Calculated properties

| Compound | Space group | Functional | Result | observed |
|---|---|---|---|---|
| cubic AsB | F-43m | r2SCAN | ρ 5.20 g cm⁻³; cohesive energy 4.63 eV per atom | density 5.22 g/cm³ (zincblende, 300 K) |
| vacancy-ordered double perovskite Cs2I6Pd | - | r2SCAN | ρ 4.93 g cm⁻³; energy above the convex hull of competing phases -18 meV per atom; cohesive energy 2.38 eV per atom | - |
| CaF6Th | Cmme | r2SCAN | ρ 5.27 g cm⁻³; energy above the convex hull of competing phases 52 meV per atom; cohesive energy 5.98 eV per atom | - |
| N3PY4 | Pm-3m | PBE | ρ 5.256 g cm⁻³; mean nearest-neighbour distance 2.568 angstrom; unit-cell parameter a 5.135 angstrom; mean N–neighbor distance (6 nearest neighbors) 2.568 angstrom; mean P–neighbor distance (6 nearest neighbors) 2.568 angstrom | - |
| Bi2HgK4 | R-3m | PBE | ρ 3.81 g cm⁻³; energy above the convex hull of competing phases -34 meV per atom; cohesive energy 1.64 eV per atom | - |
| AuNiTe4 | P2/m | r2SCAN | ρ 8.06 g cm⁻³; energy above the convex hull of competing phases 25 meV per atom; cohesive energy 2.99 eV per atom; total density of states (TDOS) at EF 0.49 per eV per atom | - |
| Be4NbSY2 | R3m | r2SCAN | ρ 4.40 g cm⁻³; energy above the convex hull of competing phases 307 meV per atom; cohesive energy 4.52 eV per atom; total density of states (TDOS) at EF 0.52 per eV per atom | - |
| Rh2Si | Fm-3m | PBE | ρ 8.78 g cm⁻³; energy above the convex hull of competing phases 37 meV per atom; cohesive energy 6.02 eV per atom; total density of states (TDOS) at EF 0.70 per eV per atom | Rh2Si (α-Co2Si type, Pnma): density 9.9 g/cm³ |
| C11KN11Pt5 | C2 | r2SCAN | ρ 4.11 g cm⁻³; energy above the convex hull of competing phases 180 meV per atom; cohesive energy 5.80 eV per atom | - |
| HgKZn | Pnma | r2SCAN | ρ 6.18 g cm⁻³; energy above the convex hull of competing phases 116 meV per atom; cohesive energy 1.02 eV per atom; total density of states (TDOS) at EF 0.53 per eV per atom | - |
| cubic K3Sb | Fm-3m | PBEsol | ρ 2.739 g cm⁻³ | density 2.59 g/cm³ (cubic, BiF3 type, X-ray density) |
| GaGeTe | P-3m1 | r²SCAN+rVV10 | ρ 5.05 g cm⁻³; energy above the convex hull of competing phases 14 meV per atom; cohesive energy 3.45 eV per atom | GaGeTe (rhombohedral, R-3m): density 5.46 g/cm³ (calculated from lattice parameters, X-ray) |
| AuBaBi | P6_3/mmc | r2SCAN | ρ 9.10 g cm⁻³; energy above the convex hull of competing phases -95 meV per atom; cohesive energy 3.51 eV per atom; total density of states (TDOS) at EF 0.04 per eV per atom | - |
| Bi2Ra2Sr | P-3m1 | r²SCAN+rVV10 | ρ 6.77 g cm⁻³; energy above the convex hull of competing phases 74 meV per atom; cohesive energy 3.07 eV per atom | - |
| BaGaHSn | P3m1 | r²SCAN+rVV10 | ρ 5.70 g cm⁻³; energy above the convex hull of competing phases -16 meV per atom; cohesive energy 3.41 eV per atom | - |
| Br2Te | Cmcm | r²SCAN+D4 | ρ 4.76 g cm⁻³; energy above the convex hull of competing phases 151 meV per atom | Br2Te (phase not stated): density 5.24 g/cm³ |